r2SCANh predicts that LaRbSSe (R3m, #160) has a cell volume V (hexagonal axes) of 389.7 Å³, a number of atoms in the cell of 12 and a volume per atom of 32.47 Å³.